Crystal; Symmetry; Method; Remark; Result
SiGe9; I-4m2; DFT-PBEsol; -; "unit cell volume 449.3 Å³; number of formula units Z 2"
Au2CdGeSe2Te2; Fmm2; DFT (r2SCAN); -; "unit cell volume 921.5 Å³; number of atoms in the cell 32"
MgZn2Al2; I4/mmm; DFT (r2SCAN); -; unit cell volume (Z = 2) 175.1 Å³
CoH3; R-3c; SevenNet-l3i5 (machine-learned potential); -; unit cell volume (hexagonal axes, Z = 6) 126.2 Å³
ordered Ge0.25Si0.75O2; P-4; SevenNet-0 (machine-learned potential); -; unit cell volume (12 atoms) 190.2 Å³
Cu2CdGeTeS3; Cm; r2SCAN+rVV10; -; "unit cell volume 343.5 Å³; number of formula units Z 2; volume per atom 21.47 Å³"
KCaAl2F9; C222_1; DFT (r2SCAN); -; "unit cell volume (Z = 12) 1975 Å³; volume per atom 12.66 Å³"
delta-NbNi3; -; DFT (r2SCAN); -; unit cell volume (Z = 2) 96.32 Å³
LuNi3Cu2; P6/mmm; DFT (r2SCAN); -; "unit cell volume 79.79 Å³; number of atoms in the cell 6"
Zr4TiC2Se; P-6m2; MACE-MPA-0 (machine-learned potential); -; "unit cell volume 136.8 Å³; number of atoms in the cell 8"
Cu4AgGa; Cmmm; r2SCAN+rVV10; -; "unit cell volume 153.7 Å³; number of formula units Z 2"
PF3; P63; rev-vdW-DF2; -; unit cell volume (8 atoms) 145.2 Å³
TaCo3; R-3m; DFT-PBEsol; -; unit cell volume (hexagonal axes, Z = 9) 415.2 Å³
MgRh6Zn5; Immm; DFT (r2SCAN); -; unit cell volume (Z = 2) 324.2 Å³
Mg2PtO4; Imma; DFT (r2SCAN); -; "unit cell volume 309.7 Å³; number of formula units Z 4"
PbSnTe2; P4/mmm; DFT-PBEsol; -; unit cell volume (Z = 1) 129.3 Å³
Ba3V4O13; C2/c; PBE+U; it relaxed far from the starting structure; "unit cell volume 1411 Å³; number of formula units Z 4; volume per atom 17.64 Å³"
Al3SiCP2N; P1; hybrid DFT (HSE06); -; unit cell volume (Z = 2) 235.5 Å³
Fe4PbSi3; R3; PET-OMat-S (machine-learned potential); -; unit cell volume (hexagonal axes, Z = 3) 313.7 Å³
MoPt3Cu2; P4/mmm; SevenNet-0 (machine-learned potential); -; unit cell volume (6 atoms) 86.61 Å³
CaNiSi; P4/nmm; PET-OMat-S (machine-learned potential); -; "unit cell volume 112.5 Å³; number of formula units Z 2; volume per atom 18.74 Å³"
Cr2ZrTaO8; Cmmm; DFT (r2SCAN); -; unit cell volume (24 atoms) 263.5 Å³
beta1-Cu3Al; Fm-3m; PET-OMat-S (machine-learned potential); -; "unit cell volume 198.2 Å³; number of atoms in the cell 16; volume per atom 12.39 Å³"
WRu2Al; Fm-3m; AM05; -; unit cell volume (16 atoms) 224.2 Å³
AlB2-type yttrium diboride; -; r2SCAN+rVV10; -; "unit cell volume (3 atoms) 36.27 Å³; volume per atom 12.09 Å³"
Ti6IrPd; P-6m2; DFT-PBE; -; "unit cell volume 130.0 Å³; number of formula units Z 1"
Li2SiTe3; Cc; hybrid DFT (HSE06); -; "unit cell volume 709.9 Å³; number of atoms in the cell 24"
rock-salt cesium hydride; -; PET-OMat-S (machine-learned potential); -; "unit cell volume 267.6 Å³; number of atoms in the cell 8; volume per atom 33.45 Å³"
HfPdGe; F-43m; MS2; -; "unit cell volume (12 atoms) 223.2 Å³; volume per atom 18.60 Å³"
CsPt5Ga8; P4/mmm; DFT (r2SCAN); -; "unit cell volume 287.1 Å³; number of atoms in the cell 14"
Na2PdSb2; Cmcm; HSEsol; -; "unit cell volume 523.4 Å³; number of formula units Z 4; volume per atom 26.17 Å³"
InAlN2; R3m; PET-MAD-S 1.6 (machine-learned potential); -; "unit cell volume (hexagonal axes) 154.7 Å³; number of formula units Z 3; volume per atom 12.89 Å³"